First-principles data

| crystal | symmetry | functional | unit cell volume (8 atoms) [Å³] |
|---|---|---|---|
| tetragonal AgGa3As2Se2 | #115 | SCAN | 189.8 |